Computed values

trigonal germanium carbide (P3m1, no. 156), at 6 GPa by GFN1-xTB (tight binding) => CBM effective mass 0.39 mₑ
rhombohedral Cl5 K4 Na1 (R$\bar{3}$m, no. 166) by r2SCAN+rVV10 => energy spacing of the two uppermost valence bands 0.02 eV
hexagonal Ge1 Ta1 V1 (P$\bar{6}$2m, no. 189) by r2SCAN meta-GGA => mean interband ε″ (800–2500 nm) 32
tetragonal Ag1 Cu1 Zr4 (I422, no. 97) by DFT (PBEsol) => C33 158.3 GPa, C44 8.95 GPa, directionally averaged bare plasma frequency 3.424 eV, free-carrier plasma energy in the ab plane 3.319 eV, unscreened plasma frequency along c 3.626 eV, (ρλ)_avg over directions 10.95 10⁻¹⁶ Ω m²